Computed values

compound; symmetry; system; theory; work function [eV]
orthorhombic Al2Pd3Hf3 (130); Cmcm; -; DFT (r2SCAN); 4.48
Th2Se3; Pnma; (101) surface; DFT (r2SCAN); 3.86
CaPt2O4; P42/mmc; (110) surface, ending in half a plane of CaO2 over Pt and 2 O; DFT (r2SCAN); 4.40
YCr4Al8; I4/mmm; (110) surface, ending in half a plane of Cr over 2 Al; DFT (r2SCAN); 4.28
V2B; I4/m; (130) surface; DFT (r2SCAN); 4.08
orthorhombic BeNiW (102); Pnma; no spin; DFT (r2SCAN); 4.83
tetragonal BeRe2B2 (100); P4/mbm; -; DFT (r2SCAN); 4.83
orthorhombic Sn4Cu4Y3 (100); Immm; outermost layer Sn4Cu4Y3, subsurface Sn4Cu4Y3; DFT (r2SCAN); 4.07
trigonal Ga2MnMo3C2 (10-11); P3m1; outermost layer Mo, subsurface C; DFT (r2SCAN); 4.12
hexagonal IrLi2Si3 (10-11); P6_3/mmc; outermost layer 2 Si, subsurface Ir; DFT (r2SCAN); 4.85
ZrTa2Nb3; P4/mmm; (110) surface, 7.0 Å film; hybrid DFT (HSE06); 4.72
WAs2; Cmc21; (010) surface, 17.6 Å film; DFT (LDA); 4.98